Computed values

## Al₆Rh₅Mg (Immm, #71)
r2SCAN results
ΔHf: -0.94 eV atom⁻¹